formula  symmetry  functional  minimum optical phonon frequency ω$_{min}$ at the Γ point (imaginary modes negative) [1/cm]
Ca$_2$Pt$_3$Zn  R-3m, No. 166  HSE  74.69